Calculated properties

K2SiS3 (C2/m, monoclinic); r2SCAN meta-GGA; mass density 2.05 g/cm³; cohesive energy 3.84 eV per atom
Cs4ICl3 (Im-3m, cubic); DFT (PBEsol); volume per atom 37 Å3/atom
CaNi2Si2 (I4/mmm); r2SCAN meta-GGA; smallest unscreened plasma frequency for any polarisation direction 5.42 eV; max. eigenvalue of the ω_p tensor 5.48 eV; root-mean-square Fermi speed ⟨v_F²⟩^(1/2) 5.67 10⁵ m/s; resistivity–MFP product 9.6 10⁻¹⁶ Ω m²; ρλ along the best axis 8.9 10⁻¹⁶ Ω m²; ρ × λ (worst-case axis) 11.4 10⁻¹⁶ Ω m²
CaMgTi2N4 (calcium magnesium titanium nitride) (R-3m, rhombohedral); r2SCAN meta-GGA (remark: without LO-TO splitting); top zone-centre optical mode 697 cm⁻¹
RhVO4 (rhodium vanadium oxide) (I41md, tetragonal); the Wannier-Mott model (on r²SCAN's masses and permittivity); calculated exciton binding energy included in the optical gap 0.03 eV
CrB-type CaSi; r2SCAN meta-GGA (remark: doubtful); average Fermi velocity 3.564 10⁵ m/s
TlVCl3 (thallium vanadium chloride) (P63/mmc, hexagonal); HSE06 hybrid DFT; calculated band gap E_g 3.5 eV
Rb3Cu3Sb2 (R-3m); HSE06 hybrid DFT; calculated band gap E_g 1.9 eV